{"compound": "Li2HPO3·H2O", "space_group": "P21/c", "method": "r2SCAN+rVV10", "elastic stiffness C46 [GPa]": -2.2}
{"compound": "triclinic Al₃Ca₃N₅", "space_group": "P1̄, No. 2", "method": "r2SCAN", "elastic stiffness C45 [GPa]": 8.9, "elastic stiffness C46 [GPa]": -25.0, "elastic stiffness C56 [GPa]": -13.3}
{"compound": "triclinic Mn₉Hf₂Sc", "space_group": "P1, No. 1", "method": "r2SCAN", "elastic stiffness C45 [GPa]": -0.8, "elastic stiffness C46 [GPa]": -2.4, "elastic stiffness C56 [GPa]": 1.6}
{"compound": "orthorhombic ZnMg₄Y", "space_group": "Pmma, No. 51", "method": "r2SCAN", "elastic stiffness C11 [GPa]": 59.0, "elastic stiffness C12 [GPa]": 50.7, "elastic stiffness C13 [GPa]": 24.2, "elastic stiffness C22 [GPa]": 63.3, "elastic stiffness C23 [GPa]": 30.7, "elastic stiffness C33 [GPa]": 92.6}
{"compound": "orthorhombic Pt₄Sr₅", "space_group": "Pnma, No. 62", "method": "r2SCAN", "elastic stiffness C44 [GPa]": 23.6, "elastic stiffness C55 [GPa]": 26.2, "elastic stiffness C66 [GPa]": 19.2}
{"compound": "cubic BiAuBa₂", "space_group": "Fm3̄m, No. 225", "method": "r2SCAN+rVV10", "elastic stiffness C11 [GPa]": 66.5, "elastic stiffness C12 [GPa]": 19.3, "elastic stiffness C44 [GPa]": 14.1}
{"compound": "monoclinic Rh₂NiSr₄C₅", "space_group": "C2/m, No. 12", "method": "r2SCAN", "elastic stiffness C44 [GPa]": 30.7, "elastic stiffness C55 [GPa]": 62.4, "elastic stiffness C66 [GPa]": 15.5, "elastic stiffness C15 [GPa]": -12.1, "elastic stiffness C25 [GPa]": 0.7, "elastic stiffness C35 [GPa]": -18.3}
{"compound": "hexagonal PtRu₅", "space_group": "P6̄2m, No. 189", "method": "r2SCAN", "elastic stiffness C11 [GPa]": 588, "elastic stiffness C12 [GPa]": 200, "elastic stiffness C13 [GPa]": 183, "elastic stiffness C33 [GPa]": 661, "elastic stiffness C44 [GPa]": 137}
{"compound": "Ba2InGaS5", "space_group": "Cmc21", "method": "r2SCAN+rVV10", "elastic stiffness C11 [GPa]": 93.6, "elastic stiffness C12 [GPa]": 39.7, "elastic stiffness C13 [GPa]": 28.6, "elastic stiffness C22 [GPa]": 55.0, "elastic stiffness C23 [GPa]": 45.0, "elastic stiffness C33 [GPa]": 63.7}
{"compound": "monoclinic ZrMnLa₂S₆", "space_group": "P2₁/c, No. 14", "method": "r2SCAN", "elastic stiffness C11 [GPa]": 98.0, "elastic stiffness C12 [GPa]": 58.0, "elastic stiffness C13 [GPa]": 49.5, "elastic stiffness C22 [GPa]": 133, "elastic stiffness C23 [GPa]": 60.3, "elastic stiffness C33 [GPa]": 118}
{"compound": "LiBaB3S6", "space_group": "Cc", "method": "r2SCAN", "elastic stiffness C44 [GPa]": 6.7, "elastic stiffness C55 [GPa]": 6.0, "elastic stiffness C66 [GPa]": 17.6, "elastic stiffness C15 [GPa]": 6.6, "elastic stiffness C25 [GPa]": 0.5, "elastic stiffness C35 [GPa]": 0.0}
{"compound": "monoclinic Cr₅ZrP₃", "space_group": "P2₁/m, No. 11", "method": "r2SCAN", "elastic stiffness C46 [GPa]": 4.0}
{"compound": "triclinic C₁₈H₁₄Cl₄N₂O₆", "space_group": "P1̄, No. 2", "method": "r2SCAN+rVV10", "elastic stiffness C44 [GPa]": 9.2, "elastic stiffness C55 [GPa]": 15.7, "elastic stiffness C66 [GPa]": 16.1, "elastic stiffness C14 [GPa]": 5.3, "elastic stiffness C15 [GPa]": -13.2, "elastic stiffness C16 [GPa]": -6.1}
{"compound": "orthorhombic OsDy₃", "space_group": "Pnma, No. 62", "method": "r2SCAN", "elastic stiffness C11 [GPa]": 109, "elastic stiffness C12 [GPa]": 53.2, "elastic stiffness C13 [GPa]": 57.8, "elastic stiffness C22 [GPa]": 106, "elastic stiffness C23 [GPa]": 42.9, "elastic stiffness C33 [GPa]": 100}
{"compound": "orthorhombic Zr₂As", "space_group": "Pnma, No. 62", "method": "r2SCAN", "elastic stiffness C11 [GPa]": 212, "elastic stiffness C12 [GPa]": 103, "elastic stiffness C13 [GPa]": 61.6, "elastic stiffness C22 [GPa]": 210, "elastic stiffness C23 [GPa]": 94.0, "elastic stiffness C33 [GPa]": 226}
{"compound": "Sr3GeO5", "space_group": "P4/ncc", "method": "r2SCAN", "elastic stiffness C11 [GPa]": 101, "elastic stiffness C12 [GPa]": -6.4, "elastic stiffness C13 [GPa]": 51.5, "elastic stiffness C33 [GPa]": 146, "elastic stiffness C44 [GPa]": 56.7, "elastic stiffness C66 [GPa]": 32.2}